1. La1 Sn1 Ti2 [Cmcm]: r2SCAN states at Fermi level with spin-orbit coupling 0.50 per eV per atom
2. NbSbSe4 [C2/m]: r2SCAN+rVV10 states at Fermi level with spin-orbit coupling 0.20 per eV per atom
3. ordered CdTe0.2S0.8 [P3m1]: r2SCAN+rVV10 states at Fermi level with spin-orbit coupling 0.003 per eV per atom
4. Au2 Ti1 Zn1 [P4/mmm]: r2SCAN states at Fermi level with spin-orbit coupling 0.51 per eV per atom
5. In1 Rh2 Ta1 [P4/mmm]: r2SCAN states at Fermi level with spin-orbit coupling 0.57 per eV per atom
6. Cu1 In1 Ir1 Sc1 [F-43m]: r2SCAN states at Fermi level with spin-orbit coupling 0.57 per eV per atom
7. Au1 Cu4 Ga1 [Pmmn]: r2SCAN states at Fermi level with spin-orbit coupling 0.29 per eV per atom
8. Ba1 Ga3 Pt1 [Cmcm]: r2SCAN states at Fermi level with spin-orbit coupling 0.35 per eV per atom
9. PuNi3-type ThFe3: r2SCAN states at Fermi level with spin-orbit coupling 0.91 per eV per atom
10. NbVSb4 [Cm]: r2SCAN states at Fermi level with spin-orbit coupling 0.16 per eV per atom
11. IrCu8 [I4/mmm]: r2SCAN states at Fermi level with spin-orbit coupling 0.44 per eV per atom, cohesive energy with spin-orbit coupling 4.13 eV/atom
12. Fe2 Ni1 Pt1 [P4/mmm]: r2SCAN states at Fermi level with spin-orbit coupling 0.63 per eV per atom, cohesive energy with spin-orbit coupling 4.97 eV/atom
13. Hf1 Si1 Zr1 [P-62m]: r2SCAN states at Fermi level with spin-orbit coupling 0.42 per eV per atom, cohesive energy with spin-orbit coupling 6.21 eV/atom
14. Ir4 Si2 Y1 [P42/mnm]: r2SCAN states at Fermi level with spin-orbit coupling 0.45 per eV per atom, cohesive energy with spin-orbit coupling 6.41 eV/atom
15. IrPdBi6 [R-3]: r2SCAN+rVV10 states at Fermi level with spin-orbit coupling 0.64 per eV per atom
16. Re3N [P-6m2]: r2SCAN states at Fermi level with spin-orbit coupling 0.43 per eV per atom
17. La4 Ni3 Sb8 [P-4m2]: r2SCAN+rVV10 states at Fermi level with spin-orbit coupling 0.61 per eV per atom
18. Bi2In2Se5 [P-3m1]: r2SCAN+rVV10 states at Fermi level with spin-orbit coupling 0.22 per eV per atom
19. HfZr2NiRh2In3 [Amm2]: r2SCAN states at Fermi level with spin-orbit coupling 0.41 per eV per atom
20. S8 Ti1 Tl1 V4 [C2/m]: r2SCAN states at Fermi level with spin-orbit coupling 0.09 per eV per atom
21. Al1 Nb5 Ta2 [I4/mmm]: r2SCAN states at Fermi level with spin-orbit coupling 1.18 per eV per atom, cohesive energy with spin-orbit coupling 6.36 eV/atom
22. Cu1 Rh1 Ta2 [P4mm]: r2SCAN states at Fermi level with spin-orbit coupling 0.64 per eV per atom, cohesive energy with spin-orbit coupling 6.30 eV/atom
23. Ca1 Pd7 Sb2 [I4/mmm]: r2SCAN states at Fermi level with spin-orbit coupling 0.34 per eV per atom
24. Hf1 Ir1 Ni1 Rh1 [Pmmm]: r2SCAN states at Fermi level with spin-orbit coupling 0.75 per eV per atom, cohesive energy with spin-orbit coupling 6.26 eV/atom